DFT results

PET-OMAD-S (machine-learned potential) predicts that HfPdSi (P-6m2) has a volume of the unit cell of 48.20 Å³, a number of atoms in the cell of 3 and a volume per atom of 16.07 Å³.